DFT results

## tetragonal MgHfWO6 (space group P4_2nm), n-type conduction
r²SCAN + spin-orbit coupling results
thermoelectric power at 600 K and a carrier density of 1e+18 cm⁻³: -757 μV/K
thermoelectric power at 600 K and a carrier density of 1e+19 cm⁻³: -558 μV/K
thermoelectric power at 600 K and a carrier density of 1e+20 cm⁻³: -360 μV/K
thermoelectric power at 600 K and a carrier density of 1e+21 cm⁻³: -167 μV/K

## monoclinic RbTaO3 (space group C2/m), holes
r²SCAN + spin-orbit coupling results
remark: The holes are so heavy that they may hop rather than move in bands, which the calculation assumes
thermoelectric power at 600 K and a carrier density of 1e+18 cm⁻³: 780 μV/K
thermoelectric power at 600 K and a carrier density of 1e+19 cm⁻³: 582 μV/K
thermoelectric power at 600 K and a carrier density of 1e+20 cm⁻³: 384 μV/K
thermoelectric power at 600 K and a carrier density of 1e+21 cm⁻³: 184 μV/K

## tetragonal AgHg2GaS4 (space group I-42m), n-type conduction
HSE06 + spin-orbit coupling results
thermoelectric power at 600 K and a carrier density of 1e+18 cm⁻³: -326 μV/K
thermoelectric power at 600 K and a carrier density of 1e+19 cm⁻³: -149 μV/K
thermoelectric power at 600 K and a carrier density of 1e+20 cm⁻³: -47 μV/K

## tetragonal BiOBr, n-type conduction
r²SCAN + spin-orbit coupling results
thermoelectric power at 600 K and a carrier density of 1e+18 cm⁻³: -518 μV/K
thermoelectric power at 600 K and a carrier density of 1e+19 cm⁻³: -322 μV/K
thermoelectric power at 600 K and a carrier density of 1e+20 cm⁻³: -149 μV/K
thermoelectric power at 600 K and a carrier density of 1e+21 cm⁻³: -40 μV/K

## TaRuAs (space group F-43m), holes
r²SCAN + spin-orbit coupling results
remark: The undoped crystal's own electrons and holes change the coefficient by 10 μV/K or more up to 10¹⁹ per cm³ at 900 K, and the second set's often at heavier doping and lower temperature too. Those values hang on the gap, and on giving electrons and holes the same relaxation time. r2SCAN usually makes a gap too narrow. HSE06 gives these bands a gap of 1.32 eV
thermoelectric power at 600 K and a carrier density of 1e+18 cm⁻³: 690 μV/K
thermoelectric power at 600 K and a carrier density of 1e+19 cm⁻³: 495 μV/K
thermoelectric power at 600 K and a carrier density of 1e+20 cm⁻³: 302 μV/K
thermoelectric power at 600 K and a carrier density of 1e+21 cm⁻³: 136 μV/K

## tetragonal Ba3Zr2S7 (space group I4/mmm), mobile holes (h⁺)
r²SCAN + spin-orbit coupling results
remark: The undoped crystal's own electrons and holes change the coefficient by 10 μV/K or more up to 10¹⁸ per cm³ at 600 K and up to 10¹⁹ at 900 K, and the second set's often at heavier doping and lower temperature too. Those values, of which some even have their sign reversed, hang on the gap, and on giving electrons and holes the same relaxation time. r2SCAN usually makes a gap too narrow. HSE06 gives these bands a gap of 1.24 eV
thermoelectric power at 600 K and a carrier density of 1e+18 cm⁻³: 676 μV/K
thermoelectric power at 600 K and a carrier density of 1e+19 cm⁻³: 505 μV/K
thermoelectric power at 600 K and a carrier density of 1e+20 cm⁻³: 313 μV/K
thermoelectric power at 600 K and a carrier density of 1e+21 cm⁻³: 156 μV/K

## hexagonal Ga2S3, n-type conduction
r²SCAN + spin-orbit coupling results
thermoelectric power at 600 K and a carrier density of 1e+18 cm⁻³: -433 μV/K
thermoelectric power at 600 K and a carrier density of 1e+19 cm⁻³: -242 μV/K
thermoelectric power at 600 K and a carrier density of 1e+20 cm⁻³: -107 μV/K
thermoelectric power at 600 K and a carrier density of 1e+21 cm⁻³: -74 μV/K

## orthorhombic SrCdGe (space group Pnma), n-type conduction
HSE06 + spin-orbit coupling results
thermoelectric power at 600 K and a carrier density of 1e+18 cm⁻³: -40 μV/K
thermoelectric power at 600 K and a carrier density of 1e+19 cm⁻³: -43 μV/K
thermoelectric power at 600 K and a carrier density of 1e+20 cm⁻³: -65 μV/K
thermoelectric power at 600 K and a carrier density of 1e+21 cm⁻³: -70 μV/K

## tetragonal Ag2MgSnTe4 (space group I-42m), n-type conduction
HSE06 + spin-orbit coupling results
thermoelectric power at 600 K and a carrier density of 1e+18 cm⁻³: -383 μV/K
thermoelectric power at 600 K and a carrier density of 1e+19 cm⁻³: -221 μV/K
thermoelectric power at 600 K and a carrier density of 1e+20 cm⁻³: -128 μV/K
thermoelectric power at 600 K and a carrier density of 1e+21 cm⁻³: -52 μV/K

## yavapaiite-type BaTi(PO4)2, n-type conduction
HSE06 + spin-orbit coupling results
thermoelectric power at 600 K and a carrier density of 1e+18 cm⁻³: -768 μV/K
thermoelectric power at 600 K and a carrier density of 1e+19 cm⁻³: -570 μV/K
thermoelectric power at 600 K and a carrier density of 1e+20 cm⁻³: -371 μV/K
thermoelectric power at 600 K and a carrier density of 1e+21 cm⁻³: -168 μV/K

## Zn2VN3 (space group Cmc21), electrons
r²SCAN + spin-orbit coupling results
thermoelectric power at 600 K and a carrier density of 1e+18 cm⁻³: -564 μV/K
thermoelectric power at 600 K and a carrier density of 1e+19 cm⁻³: -367 μV/K
thermoelectric power at 600 K and a carrier density of 1e+20 cm⁻³: -182 μV/K
thermoelectric power at 600 K and a carrier density of 1e+21 cm⁻³: -59 μV/K

## tetragonal Ag3SbS4 (space group I-42m), n-type conduction
HSE06 + spin-orbit coupling results
thermoelectric power at 600 K and a carrier density of 1e+18 cm⁻³: -370 μV/K
thermoelectric power at 600 K and a carrier density of 1e+19 cm⁻³: -185 μV/K
thermoelectric power at 600 K and a carrier density of 1e+20 cm⁻³: -65 μV/K

## 1T'-MoTe2, n-type conduction
r²SCAN + spin-orbit coupling results
remark: The undoped crystal's own electrons and holes change the coefficient by 10 μV/K or more up to 10²⁰ per cm³ at 300 K, up to 10²¹ at 600 K and up to 10²¹ at 900 K, and the second set's often at heavier doping and lower temperature too. Those values hang on the overlap, and on giving electrons and holes the same relaxation time. r2SCAN can close a real gap. HSE06 gives these bands no gap
thermoelectric power at 600 K and a carrier density of 1e+18 cm⁻³: -13 μV/K
thermoelectric power at 600 K and a carrier density of 1e+19 cm⁻³: -14 μV/K
thermoelectric power at 600 K and a carrier density of 1e+20 cm⁻³: -27 μV/K
thermoelectric power at 600 K and a carrier density of 1e+21 cm⁻³: -65 μV/K

## hexagonal SrAgP (space group P6_3/mmc), n-type conduction
r²SCAN + spin-orbit coupling results
remark: The undoped crystal's own electrons and holes change the coefficient by 10 μV/K or more up to 10¹⁸ per cm³ at 600 K and up to 10¹⁹ at 900 K, and the second set's often at heavier doping and lower temperature too. Those values, of which some even have their sign reversed, hang on the gap, and on giving electrons and holes the same relaxation time. r2SCAN usually makes a gap too narrow. HSE06 gives these bands a gap of 0.89 eV
thermoelectric power at 600 K and a carrier density of 1e+18 cm⁻³: -566 μV/K
thermoelectric power at 600 K and a carrier density of 1e+19 cm⁻³: -536 μV/K
thermoelectric power at 600 K and a carrier density of 1e+20 cm⁻³: -343 μV/K
thermoelectric power at 600 K and a carrier density of 1e+21 cm⁻³: -163 μV/K

## CoAsO4 (space group I41md), electrons
r²SCAN+U + spin-orbit coupling results
thermoelectric power at 600 K and a carrier density of 1e+18 cm⁻³: -713 μV/K
thermoelectric power at 600 K and a carrier density of 1e+19 cm⁻³: -516 μV/K
thermoelectric power at 600 K and a carrier density of 1e+20 cm⁻³: -327 μV/K
thermoelectric power at 600 K and a carrier density of 1e+21 cm⁻³: -174 μV/K

## Rb2Hg2PdBr8 (space group C2/m), electrons
HSE06 + spin-orbit coupling results
thermoelectric power at 600 K and a carrier density of 1e+18 cm⁻³: -700 μV/K
thermoelectric power at 600 K and a carrier density of 1e+19 cm⁻³: -501 μV/K
thermoelectric power at 600 K and a carrier density of 1e+20 cm⁻³: -302 μV/K
thermoelectric power at 600 K and a carrier density of 1e+21 cm⁻³: -95 μV/K

## BaSrYNbO6 (space group P-1), holes
r²SCAN + spin-orbit coupling results
thermoelectric power at 600 K and a carrier density of 1e+18 cm⁻³: 849 μV/K
thermoelectric power at 600 K and a carrier density of 1e+19 cm⁻³: 651 μV/K
thermoelectric power at 600 K and a carrier density of 1e+20 cm⁻³: 452 μV/K
thermoelectric power at 600 K and a carrier density of 1e+21 cm⁻³: 254 μV/K

## stibioclaudetite (SbAsO3) (space group P2_1/c), n-type conduction
r²SCAN + spin-orbit coupling results
thermoelectric power at 600 K and a carrier density of 1e+18 cm⁻³: -665 μV/K
thermoelectric power at 600 K and a carrier density of 1e+19 cm⁻³: -467 μV/K
thermoelectric power at 600 K and a carrier density of 1e+20 cm⁻³: -274 μV/K
thermoelectric power at 600 K and a carrier density of 1e+21 cm⁻³: -107 μV/K

## orthorhombic BaMg5Si3 (space group Cmcm), n-type conduction
HSE06 + spin-orbit coupling results
thermoelectric power at 600 K and a carrier density of 1e+18 cm⁻³: -2 μV/K
thermoelectric power at 600 K and a carrier density of 1e+19 cm⁻³: -47 μV/K
thermoelectric power at 600 K and a carrier density of 1e+20 cm⁻³: -154 μV/K
thermoelectric power at 600 K and a carrier density of 1e+21 cm⁻³: -52 μV/K

## Sr2H3I (space group P-3m1), holes
HSE06 + spin-orbit coupling results
thermoelectric power at 600 K and a carrier density of 1e+18 cm⁻³: 530 μV/K
thermoelectric power at 600 K and a carrier density of 1e+19 cm⁻³: 333 μV/K
thermoelectric power at 600 K and a carrier density of 1e+20 cm⁻³: 148 μV/K

## tetragonal AgCu2NbSe4 (space group P-42m), n-type conduction
r²SCAN + spin-orbit coupling results
thermoelectric power at 600 K and a carrier density of 1e+18 cm⁻³: -638 μV/K
thermoelectric power at 600 K and a carrier density of 1e+19 cm⁻³: -441 μV/K
thermoelectric power at 600 K and a carrier density of 1e+20 cm⁻³: -255 μV/K
thermoelectric power at 600 K and a carrier density of 1e+21 cm⁻³: -110 μV/K

## orthorhombic CuPtPS2 (space group Cmc2_1), mobile holes (h⁺)
HSE06 + spin-orbit coupling results
thermoelectric power at 600 K and a carrier density of 1e+18 cm⁻³: 494 μV/K
thermoelectric power at 600 K and a carrier density of 1e+19 cm⁻³: 302 μV/K
thermoelectric power at 600 K and a carrier density of 1e+20 cm⁻³: 127 μV/K
thermoelectric power at 600 K and a carrier density of 1e+21 cm⁻³: 44 μV/K

## monoclinic NaAuSe2 (space group P2_1/c), n-type conduction
HSE06 + spin-orbit coupling results
thermoelectric power at 600 K and a carrier density of 1e+18 cm⁻³: -713 μV/K
thermoelectric power at 600 K and a carrier density of 1e+19 cm⁻³: -515 μV/K
thermoelectric power at 600 K and a carrier density of 1e+20 cm⁻³: -318 μV/K
thermoelectric power at 600 K and a carrier density of 1e+21 cm⁻³: -130 μV/K

## zircon (ZrSiO4), mobile holes (h⁺)
HSE06 + spin-orbit coupling results
thermoelectric power at 600 K and a carrier density of 1e+18 cm⁻³: 754 μV/K
thermoelectric power at 600 K and a carrier density of 1e+19 cm⁻³: 556 μV/K
thermoelectric power at 600 K and a carrier density of 1e+20 cm⁻³: 361 μV/K
thermoelectric power at 600 K and a carrier density of 1e+21 cm⁻³: 190 μV/K